Calculated properties

[HSE06 + SOC] LiMgPO4 (Pnma), electrons: largest ratio of power factor to scattering time at 300 K = 3.0 ×10¹⁰ W/(m K² s), largest ratio of power factor to scattering time at 600 K = 8.2 ×10¹⁰ W/(m K² s), largest ratio of power factor to scattering time at 900 K = 15 ×10¹⁰ W/(m K² s)
[DFT (r2SCAN)] BaZn2P2 (P-3m1), (01-11) surface: surface energy = 0.37 J/m2
[r2SCAN+U] Sr3CaCu2O6 (Cm): zz component of the Ca electric-field-gradient tensor in its principal axis system = 0.20 ×10²¹ V/m², η of the EFG at Ca = 0.70, absolute value of eQV_zz/h at the calcium nucleus = 0.197 MHz, highest pure quadrupole resonance frequency of calcium = 0.040 MHz
[DFT (r2SCAN)] LiNbP2O8 (C2/m): absolute value of eQV_zz/h at the niobium nucleus = 25.0 MHz, highest pure quadrupole resonance frequency of niobium = 4.09 MHz, zz component of the P electric-field-gradient tensor in its principal axis system = -4.61 ×10²¹ V/m², η of the EFG at P = 0.27
[r2SCAN with HSE06 band edges] matlockite-type SrClF (P4/nmm), interstitial F (remark: further charges may be stable): 300 K emission peak width (FWHM) for capture of a CBM electron by the 0 charge state = 0.67 eV
[DFT (r2SCAN)] Rb4NaPu3O8 (R-3m): magnetic polarization J = 0.53 T, DOS spin polarization at EF = 100 %
[DFT (r2SCAN)] AgFeY3 (P21/m) (remark: metallic, and in good metals electrons carry most of the heat): Pugh's ratio B/G = 2.53, longitudinal acoustic velocity = 3.91 km/s, transverse wave speed cT = 1.99 km/s, Debye sound velocity vD = 2.23 km/s, T_Debye = 226 K, minimum lattice thermal conductivity = 0.51 W/m·K
[DFT (r2SCAN)] ZnIr2Zr3 (Pmma): ε1 at 633 nm = 1.7, ε″(633 nm) = 27